DFT-PBEsol gives hexagonal ScTa2Zn6 (P6/mmm) a cell volume V (Z = 1) of 137.3 Å³.

DFT-PBEsol gives SrAl2Ge2O8 (P-3) a cell volume V of 192.3 Å³ and a number of formula units Z of 1.

DFT-PBEsol gives hexagonal Y3Ag3Si2Ge (P-62m) a cell volume V of 175.9 Å³ and a number of atoms in the cell of 9.

MS1 gives cubic CaZnAl (F-43m) a cell volume V (Z = 4) of 291.3 Å³.

PBE+U gives ScV2SbO6 (R3) a cell volume V (hexagonal axes, Z = 3) of 357.0 Å³.

DFT-PBEsol predicts that hexagonal Mg3Rh2CuIn3 (P-62m) has a cell volume V of 154.9 Å³ and a number of formula units Z of 1.

PET-OMat-S (machine-learned potential) predicts that tetragonal YMn2GeSi (I4mm) has a cell volume V (10 atoms) of 161.6 Å³.

DFT-PBEsol gives VCo2Sn (Fm-3m) a cell volume V (16 atoms) of 209.1 Å³.

DFT-PBEsol predicts that CaC2-type BaO2 has a cell volume V (6 atoms) of 96.18 Å³.

DFT-PBEsol predicts that rhombohedral Pt2Sn5 (R-3m) has a cell volume V (hexagonal axes, Z = 3) of 491.8 Å³.

DFT-r2SCAN predicts that rhombohedral CsTlO2 (R-3m) has a cell volume V (hexagonal axes, Z = 3) of 219.7 Å³.

DFT-r2SCAN predicts that cubic AlN (F-43m) has a cell volume V (8 atoms) of 83.30 Å³.

PBE+U predicts that orthorhombic CsFeZrF7 (Cmcm) has a cell volume V (40 atoms) of 645.6 Å³.

DFT-HSE06 predicts that cubic RbVF3 (Pm-3m) has a cell volume V of 73.95 Å³ and a number of formula units Z of 1.

DFT-PBE predicts that trigonal Ti4MoW3C4N4 (P3m1) has a cell volume V of 165.0 Å³, a number of formula units Z of 1 and a volume per atom of 10.31 Å³.

SevenNet-0 (machine-learned potential) predicts that tetragonal TiTaVC3 (I4mm) has a cell volume V of 122.3 Å³, a number of atoms in the cell of 12 and a volume per atom of 10.19 Å³.

DFT-r2SCAN gives beta-ZnMoO4 a cell volume V (12 atoms) of 130.8 Å³ and a volume per atom of 10.90 Å³.

vdW-DF-C09 gives tetragonal AuPdSn (P4/nmm) a cell volume V of 112.5 Å³ and a number of atoms in the cell of 6.

DFT-r2SCAN gives cubic MgScIr4 (F-43m) a cell volume V of 396.7 Å³ and a number of formula units Z of 4.

DFT (LDA) gives Ta3NbO10 (Pm) a cell volume V of 188.6 Å³ and a number of atoms in the cell of 14.

DFT-PBEsol gives Ti2MnAl (F-43m) a cell volume V (16 atoms) of 231.5 Å³.

r²SCAN+rVV10 gives tetragonal Cu5Ta2S8 (I-4m2) a cell volume V of 579.6 Å³ and a number of formula units Z of 2.

r²SCAN+rVV10 gives orthorhombic Zn2OS (Pmmn) a cell volume V (8 atoms) of 107.5 Å³.

r²SCAN+rVV10 gives Fr4HgAs2 (R-3m) a cell volume V (hexagonal axes) of 1013 Å³, a number of formula units Z of 3 and a volume per atom of 48.24 Å³.

r²SCAN+rVV10 predicts that Mn3RuGaSb5 (P63mc) has a cell volume V of 452.2 Å³ and a number of atoms in the cell of 20.

DFT-PBEsol predicts that tetragonal Au2In3Sn2 (I4mm) has a cell volume V (Z = 2) of 317.3 Å³ and a volume per atom of 22.67 Å³.

DFT-PBE gives SnC9Si6 (P3m1) a cell volume V of 173.6 Å³ and a number of atoms in the cell of 16.

PET-MAD-S 1.6 (machine-learned potential) predicts that cubic K2GaBO4 (F-43m) has a cell volume V (32 atoms) of 428.4 Å³.

DFT-r2SCAN predicts that tetragonal Mg2AuNi (P4/mmm) has a cell volume V (Z = 1) of 62.51 Å³ and a volume per atom of 15.63 Å³.

DFT-r2SCAN gives L21 Co2TiGa a cell volume V (Z = 4) of 196.8 Å³.

r²SCAN+D3(BJ) gives monoclinic Bi3InSb2Te9 (Cm) a cell volume V of 1009 Å³ and a number of atoms in the cell of 30.

AM05 predicts that matlockite-type BaClF has a cell volume V (6 atoms) of 138.8 Å³.